Computed values

Calculations on beta-tantalum oxynitride(11-1) with r2SCAN+rVV10 yield a surface energy per unit area of 1.7 J/m2. With r²SCAN, we obtain for orthorhombic K2N2O5(011) (Pmn21, No. 31) a surface energy per unit area of 0.2 J/m2. With r²SCAN, we obtain for triclinic Zn15CdSi8O40(11-1) (P1, No. 1) (remark: may be polar) a surface energy per unit area of 1.0 J/m2. Calculations on monoclinic InZnBa(001) (C2/m, No. 12) with r²SCAN yield a surface energy per unit area of 0.4 J/m2. With r²SCAN, we obtain for monoclinic Nb2Fe2O7(010) (C2/m, No. 12) (8.1 Å film) a surface energy per unit area of 0.5 J/m2. With r2SCAN+rVV10, we obtain for needle-like strontium hafnium selenide(001) a surface energy per unit area of 0.7 J/m2. With r²SCAN, we obtain for orthorhombic CrAlCa2O5(110) (Ima2, No. 46) (remark: may be polar) a surface energy per unit area of 1.9 J/m2. With HSE12s, we obtain for the (001) surface of BaNCOI (Pnma) (17.7 Å film) (remark: doubtful: it includes the strain energy of another functional's geometry) a surface energy per unit area of 0.3 J/m2.